Calculated properties

## pyrochlore-type scandium disilicate
HSE06 results
lowest zone-centre optic mode frequency (negative when imaginary): -36.06 cm⁻¹

## alpha-lead(II) oxide, -1% [100] uniaxial strain
HSE06 results
average electron effective mass: 0.32 m_0

## tetragonal ScGe (scandium monogermanide) in I4$_{1}$/amd
r2SCAN results
Sc 3d electron count per atom (filled states): 1.9
mean energy of the filled scandium 3d states measured from the Fermi level: -1.88 eV
Ge 4s electron count per atom (filled states): 1.4
mean energy of the filled germanium 4s states measured from the Fermi level: -9.03 eV
Ge 4p electron count per atom (filled states): 3.1
mean energy of the filled germanium 4p states measured from the Fermi level: -3.07 eV

## γ-silver iodide
r²SCAN+rVV10 and r²SCAN results
longitudinal e$_{max}$: 0.26 C/m2
maximum longitudinal piezoelectric strain constant: 20.6 pC/N
highest shear-mode piezoelectric charge coefficient: 35.7 pC/N
hydrostatic piezoelectric strain coefficient (magnitude): 0.0 pC/N
maximum g$_{33}$ over all directions: 320 mV m/N
max. thickness-mode k²: 2.9 %

## tetragonal Ag$_{2}$HgI$_{4}$ (silver tetraiodomercurate) in P$\bar{4}$2m
r²SCAN+rVV10 results
electron DOS effective mass: 0.30 m_0
300 K effective density of conduction-band states N$_{C}$: 4e+18 cm⁻³
splitting between the lowest and second-lowest conduction bands: 1.93 eV
effective mass of holes: 1.1 m_0
hole DOS effective mass: 2.9 m_0
valence band effective density of states N$_{v}$ at 300 K: 1.2e+20 cm⁻³

## Co3PtCu4 in P2/m, +0.8% biaxial strain in the (001) plane
r2SCAN results
electronic density of states near the Fermi level (within about 0.2 eV): 0.598 states/eV per atom
DOS spin polarization near E$_{F}$: -54.64 %
highest spin moment of any atom: 1.973 μ_B
total energy per atom referenced to zero strain: 0.394 meV per atom
mean biaxial stress (tension positive): 0.784 GPa

## monoclinic CsLiCl$_{2}$ in C2/c, evaluated at temperature T = 300 K
r²SCAN+rVV10 results
ω at 50% κ$_{ph}$ accumulation: 27 cm⁻¹
ω at 90% κ$_{ph}$ accumulation: 139 cm⁻¹

## Sc2V2O7 in P-1, (010) surface, ending in O over O, Sc, V, O and O
r²SCAN+U results
surface energy: 1.0 J m-2